LuPr7Cs24Sb16O48 (P-3m1, no. 164); r2SCAN (remark: 4f moments left out); magnetic moment per formula unit: 0.00 μB
Ti10GeSb6 (P-31m, no. 162); r2SCAN; magnetic moment per formula unit: 0.00 μB
ZrSc2PtO6 (Cmmm, no. 65); r2SCAN; magnetic moment per formula unit: 0.00 μB
CuZrSiAs (P4/nmm, no. 129); r2SCAN; magnetic moment per formula unit: 0.00 μB